DFT results

MnTi8Ge2 in #71 / DFT-r2SCAN / formation energy relative to the convex hull 80 meV atom⁻¹ / cohesive energy (E_coh) 4.71 eV/atom / density of states at the Fermi level 0.65 per eV per atom / Sommerfeld parameter γ from the bare DOS at E_F 16.8 mJ/(mol K²) / ρ_calc 5.53 g cm⁻³
Co2Mn in #12 / DFT-r2SCAN / formation energy relative to the convex hull 67 meV atom⁻¹ / cohesive energy (E_coh) 4.31 eV/atom / density of states at the Fermi level 0.55 per eV per atom / Sommerfeld parameter γ from the bare DOS at E_F 3.90 mJ/(mol K²) / ρ_calc 8.08 g cm⁻³
hcp palladium (Pd) in #194 / DFT-r2SCAN / formation energy relative to the convex hull 33 meV atom⁻¹ / cohesive energy (E_coh) 4.07 eV/atom / density of states at the Fermi level 1.37 per eV per atom / Sommerfeld parameter γ from the bare DOS at E_F 3.22 mJ/(mol K²) / ρ_calc 11.75 g cm⁻³; vs measured: Pd (Fm-3m): cohesive energy 376 kJ/mol (0 K), Sommerfeld coefficient 9.42 mJ/(mol K²) (low-temperature calorimetry); Pd (cubic, Fm-3m): density 12.02 g/cm³ (293 K)
BiPt10La in #47 / DFT-r2SCAN / formation energy relative to the convex hull 48 meV atom⁻¹ / cohesive energy (E_coh) 5.66 eV/atom / density of states at the Fermi level 0.66 per eV per atom / Sommerfeld parameter γ from the bare DOS at E_F 18.7 mJ/(mol K²) / ρ_calc 17.2 g cm⁻³ / formation energy with SOC -0.363 eV/atom
Li4Pu3HfS8 in R-3m / DFT-r2SCAN / formation energy relative to the convex hull 56 meV atom⁻¹ / cohesive energy (E_coh) 4.72 eV/atom / density of states at the Fermi level 0.50 per eV per atom / Sommerfeld parameter γ from the bare DOS at E_F 18.7 mJ/(mol K²) / ρ_calc 6.03 g cm⁻³ / formation energy with SOC -1.829 eV/atom
Pu2CeBr8 in #8 / r²SCAN+U / formation energy relative to the convex hull 28 meV atom⁻¹ / density of states at the Fermi level 1.28 per eV per atom / Sommerfeld parameter γ from the bare DOS at E_F 33.1 mJ/(mol K²) / ρ_calc 5.76 g cm⁻³ / DOS at E_F with SOC 1.23 per eV per atom
Zn3V4Nb2C3 in #15 / DFT-r2SCAN / formation energy relative to the convex hull 0.0 meV atom⁻¹ / cohesive energy (E_coh) 5.39 eV/atom / density of states at the Fermi level 0.41 per eV per atom / Sommerfeld parameter γ from the bare DOS at E_F 11.5 mJ/(mol K²) / ρ_calc 7.00 g cm⁻³
Y5Ge2Bi in #140 / DFT-r2SCAN / formation energy relative to the convex hull 36 meV atom⁻¹ / cohesive energy (E_coh) 4.71 eV/atom / density of states at the Fermi level 0.64 per eV per atom / Sommerfeld parameter γ from the bare DOS at E_F 12.08 mJ/(mol K²) / ρ_calc 6.20 g cm⁻³ / formation energy with SOC -0.870 eV/atom